Calculated properties

CoMnS2 in R3m, No. 160 by r2SCAN+rVV10 -> crystal density 3.85 g/cc, cohesive energy 4.43 eV atom⁻¹